First-principles data

Compound; Space group; Theory; Result; measured
monoclinic GaIn₅Br₆; C2/m; r2SCAN+rVV10; "E_above_hull 87 meV per atom; cohesive energy (E_coh) 2.74 eV atom⁻¹; density 4.84 g/cm3"; -
monoclinic NbCrLi₄O₆; C2; r2SCAN+U; "E_above_hull 19 meV per atom; density 4.11 g/cm3"; -
orthorhombic bismuth manganese trioxide; Pnma; r2SCAN+U; "E_above_hull 32 meV per atom; ΔE_f with SOC -1.576 eV atom⁻¹"; -
SnS2; R-3m; r2SCAN+rVV10; "E_above_hull 0.0 meV per atom; cohesive energy (E_coh) 3.73 eV atom⁻¹; density 4.34 g/cm3; ΔE_f with SOC -0.514 eV atom⁻¹"; "SnS2 (P-3m1): cohesive energy 3.49 eV per atom (heats of formation); SnS2 (berndtite, P-3m1): density 4.5 g/cm³ (synthetic), formation enthalpy -40 kcal/mol"
rhombohedral RuYF₆; R3̄; r2SCAN; "E_above_hull 81 meV per atom; cohesive energy (E_coh) 5.05 eV atom⁻¹; density 4.12 g/cm3"; -
orthorhombic SnGeTe₂; Pnma; r2SCAN+rVV10; "E_above_hull 109 meV per atom; cohesive energy (E_coh) 3.20 eV atom⁻¹; density 5.51 g/cm3; ΔE_f with SOC -0.059 eV atom⁻¹"; -
monoclinic WCa₂K₂O₆; C2/m; r2SCAN; "E_above_hull 49 meV per atom; cohesive energy (E_coh) 5.44 eV atom⁻¹; density 4.15 g/cm3; ΔE_f with SOC -2.626 eV atom⁻¹"; -
orthorhombic LaK₅O₄; Immm; r2SCAN; "E_above_hull 64 meV per atom; cohesive energy (E_coh) 3.74 eV atom⁻¹; density 3.14 g/cm3"; -
CrLiGe₂O₆ pyroxene; -; r2SCAN+U; "E_above_hull 29 meV per atom; density 4.59 g/cm3"; -
rhombohedral UIn₃Y₃Te₈; R3̄m; r2SCAN+rVV10; "E_above_hull 48 meV per atom; cohesive energy (E_coh) 4.23 eV atom⁻¹; density 5.91 g/cm3"; -
orthorhombic Ca₄Si₃O₁₁H₂; Ama2; r2SCAN; "E_above_hull 1 meV per atom; cohesive energy (E_coh) 5.88 eV atom⁻¹; density 2.90 g/cm3"; Ca4Si3O11H2 (foshagite, P-1): density 2.736 g/cm³ (calculated from X-ray cell)
triclinic C₁₁H₉Cl₂NO₆; P1̄; r2SCAN+rVV10; "E_above_hull 262 meV per atom; cohesive energy (E_coh) 4.94 eV atom⁻¹; density 1.83 g/cm3"; -